Calculated properties

hafnium zirconium tungsten nitride HfZr2WN4 [Pmm2] | DFT-r2SCAN | conventional cell volume 90.76 Å³ | number of formula units Z 1 | volume per atom 11.34 Å³
tetragonal VIr | BLYP | conventional cell volume (2 atoms) 28.90 Å³
Ag11Cd6HfSn5MoTe12Se12 [P1] | r2SCAN+rVV10 | conventional cell volume 1453 Å³ | number of atoms in the cell 48 | volume per atom 30.27 Å³
HfSnSe3Te [P3m1] | rVV10 | conventional cell volume 167.5 Å³ | number of atoms in the cell 6
hafnium tantalum oxide HfTaO4 [P4/nmm] | DFT-PBEsol | conventional cell volume (12 atoms) 124.2 Å³
C12H12CoO6 [P21/c] | r2SCAN+rVV10 | conventional cell volume 577.2 Å³ | number of atoms in the cell 62
zinc tin hydride ZnSnH6 [Imma] | PET-OMat-S (machine-learned potential) | conventional cell volume (32 atoms) 475.8 Å³ | volume per atom 14.87 Å³
intermetallic Ba3Mg4Au4 [Immm] | DFT-r2SCAN | conventional cell volume 595.7 Å³ | number of formula units Z 2 | volume per atom 27.08 Å³
lanthanum bismuth aluminum oxide LaBiAl2O6 [R3] | SevenNet-l3i5 (machine-learned potential) | conventional cell volume (hexagonal axes, Z = 3) 336.2 Å³
intermetallic CoIrZnAl [F-43m] | DFT-r2SCAN | conventional cell volume 204.6 Å³ | number of formula units Z 4
magnesium cobalt hydride Mg2CoH5 [P4/nmm] | DFT-r2SCAN | conventional cell volume 127.5 Å³ | number of formula units Z 2
indium thorium fluoride In2ThF6 [P-62m] | DFT-HSE06 | conventional cell volume (Z = 1) 160.0 Å³